Calculated properties

Crystal, Symmetry, Method, Result
H6K2NiPd, P-3m1, PET-OMat-S (machine-learned potential), volume of the conventional unit cell (10 atoms) 140.2 Å³; volume per atom 14.02 Å³
zinc-blende boron antimonide, -, DFT (LDA), cell volume V 140.9 Å³; number of atoms in the cell 8
BaIrRhO6, P312, MS-PBEl, unit cell volume (Z = 1) 137.9 Å³
InSc2Zr, P4/mmm, DFT (LDA), unit cell volume (4 atoms) 85.82 Å³
wurtzite mercury(II) sulfide, -, DFT-PBEsol, volume of the unit cell (4 atoms) 101.9 Å³
As2K4Zn, R-3m, DFT (LDA), "volume of the conventional unit cell (hexagonal axes, Z = 3) 699.6 Å³; volume per atom 33.31 Å³"
Pt3Ti4, I4/mmm, DFT-PBEsol, unit cell volume (Z = 2) 216.6 Å³
Ga2InP3, R3, vdW-DF-C09, volume of the conventional unit cell (hexagonal axes) 806.8 Å³; number of formula units Z 6; volume per atom 22.41 Å³
Al3Ga2La3O14Sn, P321, DFT-PBEsol, volume of the conventional unit cell (Z = 1) 294.1 Å³
AlGaIn2N4, Pmm2, PBE+D3(BJ), volume of the conventional unit cell 103.4 Å³; number of atoms in the cell 8
Ca3CoO4F, I4/mcm, PBE+U, volume of the unit cell (Z = 4) 459.0 Å³
MoP2V, Imm2, MACE-MPA-0 (machine-learned potential), volume of the conventional unit cell 108.4 Å³; number of atoms in the cell 8
AlIn2N6Sc3, C2/m, DFT-PBEsol, conventional cell volume (Z = 2) 269.0 Å³; volume per atom 11.21 Å³
MoReTe4, P-6m2, r²SCAN+rVV10, unit cell volume (Z = 1) 156.7 Å³
Zn4S3Se, Amm2, DFT-HSE06, volume of the unit cell 331.7 Å³; number of formula units Z 2; volume per atom 20.73 Å³
Lu7Sc5O18, Pm, DFT-HSE06, unit cell volume 364.5 Å³; number of atoms in the cell 30; volume per atom 12.15 Å³
GeNb6Sb, Pm-3, DFT-r2SCAN, conventional cell volume (Z = 1) 142.0 Å³
W2MoGe2Si4, Fmm2, DFT-PBEsol, cell volume V 500.1 Å³; number of formula units Z 4
AuCoTl3, P3m1, MACE-MPA-0 (machine-learned potential), unit cell volume 116.1 Å³; number of formula units Z 1
P3RbZn4, R-3m, DFT-r2SCAN, unit cell volume (hexagonal axes) 494.4 Å³; number of atoms in the cell 24
Mo2Al, P-3m1, GAM, unit cell volume (Z = 1) 45.94 Å³
InPtRh2, I4/mmm, DFT-PBEsol, conventional cell volume (Z = 2) 121.8 Å³; volume per atom 15.23 Å³
strontium metaantimonate, R32, DFT-HSE06, "unit cell volume (hexagonal axes, 27 atoms) 353.7 Å³"
LaYAu3, P4/nmm, DFT-r2SCAN, conventional cell volume (10 atoms) 234.4 Å³; volume per atom 23.44 Å³